According to PBEsol, Ba$_3$ScRuAsO$_4$ (P4/nmm, tetragonal) has a net moment of 0.00 μB/formula unit.
At the PBEsol level, RaCr$_2$Bi$_2$ (I4/mmm, tetragonal) (remark: not the ground state) shows a net magnetic moment of 7.96 μB/formula unit.
At the r2SCAN level, CuMg$_2$TaO$_5$ (P1, triclinic) shows a net magnetic moment of 0.00 μB per formula unit.
At the r2SCAN+rVV10 level, Cu$_2$GeTe$_2$S (Cc, monoclinic) shows a total spin moment of 0.00 μB/formula unit.
According to PW91, L12 Pt$_3$Fe (Pm-3m, cubic) (remark: other calculations of this phase find no net moment) has a magnetic moment of 4.34 μB/formula unit.
At the HSE06 level, Cr$_4$CuTe$_8$ (F-43m, cubic) (remark: another spin order may be lower) shows a magnetic moment of 11.06 μB/formula unit.
At the PBE level, CoRh2O4 (Fd-3m) shows a magnetic moment of 0.00 μB per formula unit.
At the r2SCAN+rVV10 level, ThZrTe$_2$ (P4/mmm, tetragonal) shows a total spin moment of 0.00 μB per formula unit.
According to HSE06, Li2BaSiTe4 (I-42m) has a total spin moment of 0.00 μB per formula unit.
At the r2SCAN level, LaCoRhSi$_2$ (I-4m2, tetragonal) shows a net moment per formula unit of 0.00 μB.
According to r2SCAN+D3(BJ), CrCuSi2Te6 (R3) (remark: another spin order may be lower) has a total magnetic moment of 1.95 μB/formula unit.
According to r2SCAN+U, CuMo$_2$O$_6$ (P-1, triclinic) (remark: the magnetic order is undecided) has a net magnetic moment of 0.29 μB per formula unit.
At the optPBE-vdW level, FePt$_4$PdSb (P4/mmm, tetragonal) shows a total spin moment per formula unit of 0.00 μB.
At the PBE+U level, Tl$_6$MnO$_4$ (P6$_3$mc, hexagonal) (remark: another spin order may be lower) shows a total magnetic moment per formula unit of 5.00 μB.
According to r2SCAN+U, Ti$_2$NbO$_5$ (C2/m, monoclinic) has a total magnetic moment of 0.00 μB per formula unit.
According to r2SCAN, Mg$_2$ZnAs$_2$ (P3m1, trigonal) has a magnetic moment per formula unit of 0.00 μB.
According to r2SCAN+rVV10, In2CrTe6 (P21/c) has a magnetic moment of 0.00 μB per formula unit.
At the r2SCAN level, Na$_2$Cu$_2$MnSe$_4$ (C2/m, monoclinic) shows a total spin moment of 3.63 μB per formula unit.
At the MS1 level, Fe$_3$PtNi$_2$ (Cmmm, orthorhombic) (remark: another spin order may be lower) shows a magnetic moment per formula unit of 10.23 μB.
At the PBEsol level, A15 V3Sb (Pm-3n) shows a net magnetic moment of 0.00 μB per formula unit.
At the LDA level, CaFeO$_2$ (C2/m, monoclinic) (remark: other calculations of this phase find no net moment) shows a net magnetic moment of 2.90 μB/formula unit.
At the r2SCAN+rVV10 level, CsNb$_2$Cl$_7$ (Fdd2, orthorhombic) shows a total spin moment of 0.00 μB/formula unit.
According to r2SCAN+rVV10, Ra$_3$SnS$_4$ (R3m, rhombohedral) has a M$_{tot}$ of 0.00 μB per formula unit.
According to r2SCAN, Nb$_3$As$_2$Se$_5$ (I4mm, tetragonal) has a magnetic moment of 0.00 μB/formula unit.